Simulation summary

Formula & Symmetry & Functional & Result \\
\hline
orthorhombic CaFeIr & Imma & DFT (r2SCAN) & ω$_p$ 3.16 eV; rms band velocity at the Fermi level 3.19 ×10⁵ m/s; λ × ρ$_0$ 16.9 ×10⁻¹⁶ Ω m²; minimum plasma energy ħω_p 3.06 eV; maximum Drude plasma frequency 3.34 eV; best-axis ρλ 15.4 ×10⁻¹⁶ Ω m² \\
monoclinic Th$_2$Cr$_2$C$_3$ & C2/m & DFT (r2SCAN) & ω$_p$ 2.10 eV; rms band velocity at the Fermi level 2.39 ×10⁵ m/s; λ × ρ$_0$ 28.5 ×10⁻¹⁶ Ω m²; minimum plasma energy ħω_p 1.56 eV; maximum Drude plasma frequency 2.52 eV; best-axis ρλ 19.6 ×10⁻¹⁶ Ω m² \\
orthorhombic Ni$_5$AlAs$_2$ & Immm & DFT (r2SCAN) & ω$_p$ 4.21 eV; rms band velocity at the Fermi level 3.45 ×10⁵ m/s; λ × ρ$_0$ 10.8 ×10⁻¹⁶ Ω m²; minimum plasma energy ħω_p 3.20 eV; maximum Drude plasma frequency 5.09 eV; best-axis ρλ 7.84 ×10⁻¹⁶ Ω m² \\
cubic Nb$_3$Sn & - & DFT (r2SCAN) & ω$_p$ 3.62 eV; rms band velocity at the Fermi level 2.63 ×10⁵ m/s; λ × ρ$_0$ 10.8 ×10⁻¹⁶ Ω m²; spin polarization of the current -27 % \\
tetragonal Sr$_5$Cu$_3$ & I4/mcm & DFT (r2SCAN) & ω$_p$ 2.07 eV; rms band velocity at the Fermi level 3.18 ×10⁵ m/s; λ × ρ$_0$ 38.8 ×10⁻¹⁶ Ω m²; minimum plasma energy ħω_p 2.02 eV; maximum Drude plasma frequency 2.10 eV; best-axis ρλ 37.8 ×10⁻¹⁶ Ω m² \\
hexagonal SrMgPt & P$\bar{6}$2m & DFT (r2SCAN) & ω$_p$ 3.72 eV; rms band velocity at the Fermi level 6.47 ×10⁵ m/s; λ × ρ$_0$ 24.4 ×10⁻¹⁶ Ω m²; minimum plasma energy ħω_p 3.67 eV; maximum Drude plasma frequency 3.74 eV; best-axis ρλ 23.9 ×10⁻¹⁶ Ω m² \\
orthorhombic Y$_5$Rh$_6$Zn & Immm & DFT (r2SCAN) & ω$_p$ 3.60 eV; rms band velocity at the Fermi level 5.93 ×10⁵ m/s; λ × ρ$_0$ 24.4 ×10⁻¹⁶ Ω m²; minimum plasma energy ħω_p 3.22 eV; maximum Drude plasma frequency 3.94 eV; best-axis ρλ 22.1 ×10⁻¹⁶ Ω m² \\
monoclinic RhPt$_6$In & C2/m & DFT (r2SCAN) & ω$_p$ 3.89 eV; rms band velocity at the Fermi level 2.94 ×10⁵ m/s; λ × ρ$_0$ 11.1 ×10⁻¹⁶ Ω m²; minimum plasma energy ħω_p 3.48 eV; maximum Drude plasma frequency 4.18 eV; best-axis ρλ 9.74 ×10⁻¹⁶ Ω m² \\
CoPdSe4 & P2/m & r2SCAN+rVV10 & ω$_p$ 3.76 eV; rms band velocity at the Fermi level 6.28 ×10⁵ m/s; λ × ρ$_0$ 23.5 ×10⁻¹⁶ Ω m²; minimum plasma energy ħω_p 2.70 eV; maximum Drude plasma frequency 4.73 eV; best-axis ρλ 15.9 ×10⁻¹⁶ Ω m² \\
tetragonal BaMgRh & P4/nmm & DFT (r2SCAN) & ω$_p$ 3.61 eV; rms band velocity at the Fermi level 4.91 ×10⁵ m/s; λ × ρ$_0$ 20.1 ×10⁻¹⁶ Ω m²; minimum plasma energy ħω_p 2.34 eV; maximum Drude plasma frequency 4.10 eV; best-axis ρλ 16.4 ×10⁻¹⁶ Ω m² \\
tetragonal Ta$_2$Ni$_2$Pt & P4/mbm & DFT (r2SCAN) & ω$_p$ 3.96 eV; rms band velocity at the Fermi level 3.86 ×10⁵ m/s; λ × ρ$_0$ 12.6 ×10⁻¹⁶ Ω m²; minimum plasma energy ħω_p 2.73 eV; maximum Drude plasma frequency 5.66 eV; best-axis ρλ 6.19 ×10⁻¹⁶ Ω m² \\
tetragonal Ca$_2$Ag$_3$Ga$_4$Sn & P$\bar{4}$m2 & DFT (r2SCAN) & ω$_p$ 5.16 eV; rms band velocity at the Fermi level 7.60 ×10⁵ m/s; λ × ρ$_0$ 14.8 ×10⁻¹⁶ Ω m²; minimum plasma energy ħω_p 4.22 eV; maximum Drude plasma frequency 5.58 eV; best-axis ρλ 12.9 ×10⁻¹⁶ Ω m² \\